Formula & Symmetry & System & Method & Remark & Lattice thermal conductivity along the b axis at room temperature from the Boltzmann transport equation in HSE06 with the atomic mass of one element changed [W/m-K] & c-axis lattice thermal conductivity κ$_l$ at room temperature from Boltzmann transport with the HSE06 hybrid functional and a modified mass for one element [W/m-K] \\
\hline
orthorhombic YMoO$_3$ & Pnma & temperature: 300, mass of: Y, mass: 138.9 & Boltzmann equation in the hybrid HSE06, with Y's mass set to 138.9 & without scattering by spins & 2.36 & 1.96 \\